Calculated properties

Q: What does DFT (LDA) give for BaCu4P2 [Cmmm]?
A: The cell volume V is 227.1 Å³ and the number of formula units Z is 2.

Q: What does r2SCAN+rVV10 give for β-gallium oxyhydroxide?
A: The cell volume V (8 atoms) is 62.40 Å³.

Q: What does CHGNet 0.3.0 (machine-learned potential) give for cubic cesium lead bromide [Pm-3m]?
A: The cell volume V (Z = 1) is 218.9 Å³.

Q: What does r2SCAN+rVV10 give for TiTa4C5 [C2/m]?
A: The cell volume V is 217.6 Å³, the number of atoms in the cell is 20 and the volume per atom is 10.88 Å³.

Task: estimate the rVV10 result for 3R-molybdenum disulfide [R3m].
Answer: cell volume V (hexagonal axes) 166.1 Å³ and number of formula units Z 3

Q: What does rMS-RPBEl give for AsIr2O8P [Imm2]?
A: The cell volume V is 243.6 Å³ and the number of formula units Z is 2.

Task: estimate the DFT-HSE06 result for vanadium hafnium tantalum oxide (VHfTaO6) [P42nm].
Answer: cell volume V 208.0 Å³ and number of atoms in the cell 18

Q: What does r2SCAN+rVV10 give for InO6TeTl [Cmmm]?
A: The cell volume V (Z = 8) is 918.7 Å³ and the volume per atom is 12.76 Å³.

Task: estimate the DFT (LDA) result for CuOTeY [P4/nmm].
Answer: cell volume V (8 atoms) 138.6 Å³ and volume per atom 17.32 Å³

Q: What does SevenNet-0 (machine-learned potential) give for iridium monosilicide (IrSi) [Pm-3m]?
A: The cell volume V is 26.85 Å³ and the number of formula units Z is 1.

Task: estimate the DFT-HSE06 result for Ga4Al2PSb5 [R3].
Answer: cell volume V (hexagonal axes) 986.9 Å³ and number of atoms in the cell 36

Task: estimate the DFT-r2SCAN result for intermetallic Ba7Pt2Au2In [I4/mmm].
Answer: cell volume V 1017 Å³, number of formula units Z 2 and volume per atom 42.36 Å³

Task: estimate the DFT-r2SCAN result for intermetallic Cu11Ga [Cmmm].
Answer: cell volume V (Z = 2) 280.3 Å³ and volume per atom 11.68 Å³

Q: What does PET-MAD-S 1.6 (machine-learned potential) give for GeSi2 [I-4m2]?
A: The cell volume V (12 atoms) is 251.6 Å³.

Task: estimate the DFT-HSE06 result for CuGe4O12Tb2 [P-1].
Answer: cell volume V (19 atoms) 254.6 Å³

Q: What does DFT-PBE give for Ni7PtGeSi3 [Pm]?
A: The cell volume V (Z = 1) is 142.4 Å³.

Q: What does DFT-r2SCAN give for intermetallic Zr6HfAl [P-6m2]?
A: The cell volume V is 178.2 Å³, the number of atoms in the cell is 8 and the volume per atom is 22.28 Å³.

Task: estimate the DFT-r2SCAN result for Ge3O8Si [P1].
Answer: cell volume V 190.0 Å³, number of formula units Z 1 and volume per atom 15.83 Å³

Task: estimate the MACE-MPA-0 (machine-learned potential) result for intermetallic Co2Fe3 [C2/m].
Answer: cell volume V (Z = 2) 116.9 Å³ and volume per atom 11.69 Å³

Task: estimate the DFT-PBEsol result for intermetallic Ni2Cu [I41/amd].
Answer: cell volume V 255.6 Å³ and number of atoms in the cell 24

Q: What does DFT-PBE give for O8Si3Te [C2]?
A: The cell volume V (24 atoms) is 384.5 Å³.

Task: estimate the DFT-r2SCAN result for tricalcium aluminate (Ca3Al2O6) [I4/mmm].
Answer: cell volume V (Z = 2) 251.9 Å³

Q: What does r2SCAN+rVV10 give for radium strontium oxide (Ra7SrO8) [P4/mmm]?
A: The cell volume V is 359.2 Å³ and the number of atoms in the cell is 16.

Q: What does r2SCAN+rVV10 give for C10H8N6Se2Zn [C2/c]?
A: The cell volume V (Z = 4) is 1401 Å³.

Task: estimate the PET-OMat-S (machine-learned potential) result for O7P2V [P21/c].
Answer: cell volume V 540.5 Å³ and number of formula units Z 4

Task: estimate the DFT-PBE result for uranium ruthenium arsenide (U4Ru7As6) [Im-3m].
Answer: cell volume V 580.0 Å³ and number of formula units Z 2

Q: What does DFT-r2SCAN give for HfNb5C4 [C2/m]?
A: The cell volume V is 267.2 Å³ and the number of atoms in the cell is 20.

Q: What does PET-OMat-S+D3(BJ) (machine-learned potential) give for Al8S3Se5 [Pm]?
A: The cell volume V is 375.2 Å³, the number of formula units Z is 1 and the volume per atom is 23.45 Å³.

Q: What does SevenNet-l3i5 (machine-learned potential) give for zinc telluride (ZnTe) [Cmcm]?
A: The cell volume V is 194.0 Å³ and the number of formula units Z is 4.

Q: What does vdW-DF3-opt1 give for Li2ScGaSe4 [I-4]?
A: The cell volume V is 391.7 Å³ and the number of formula units Z is 2.

Q: What does DFT-PBEsol give for tantalum chromium aluminum carbide (TaCrAlC) [P-6m2]?
A: The cell volume V (Z = 2) is 100.8 Å³.

Task: estimate the r2SCAN+rVV10 result for C21H12OSe2 [P2/c] (remark: doubtful: the cells may differ in a second way, such as a distortion that only some of them made, so their differences needn't come from the stated change).
Answer: cell volume V (72 atoms) 755.3 Å³